compound & symmetry & functional & result \\
\hline
CuGa$_{2}$InLa & I$\bar{4}$m2 & MACE-MPA-0 (machine-learned potential) & conventional cell volume 210.2 Å³; number of atoms in the cell 10 \\
C$_{26}$H$_{32}$N$_{10}$NiS$_{2}$ & P$\bar{1}$ & r2SCAN+rVV10 & unit cell volume 700.1 Å³; number of atoms in the cell 71 \\
GaLi$_{2}$Rh & F$\bar{4}$3m & DFT-r2SCAN & unit-cell volume 209.6 Å³; number of formula units Z 4; volume per atom 13.10 Å³ \\
Ge$_{2}$Pt$_{3}$SiTi$_{3}$ & C222 & DFT-PBE & unit cell volume (36 atoms) 634.7 Å³ \\
hafnium monosulfide & I4$_{1}$md & MS1 & volume of the conventional unit cell (Z = 4) 135.3 Å³; volume per atom 16.91 Å³ \\
CrMo$_{2}$N$_{5}$W$_{2}$ & P3m1 & DFT-r2SCAN & cell volume 196.1 Å³; number of atoms in the cell 20 \\
HgInPdPt & Pmmm & DFT-PBEsol & volume of the unit cell (4 atoms) 68.72 Å³ \\
Ag$_{2}$CdGeS$_{3}$Se & Cm & DFT-r2SCAN & unit-cell volume (Z = 2) 380.4 Å³ \\
KCuTe & P-6m2 & DFT-PBEsol & volume of the conventional unit cell (3 atoms) 84.11 Å³ \\
Er3CuSiS7 & P6_3 & r2SCAN+rVV10 & unit cell volume 463.2 Å³; number of atoms in the cell 24 \\
Ba2InAl3 & Cm & DFT-HSE06 & cell volume V 341.0 Å³; number of formula units Z 2 \\
Cs$_{3}$O$_{16}$Ti$_{8}$ & C2/m & DFT-r2SCAN & cell volume (54 atoms) 807.8 Å³; volume per atom 14.96 Å³ \\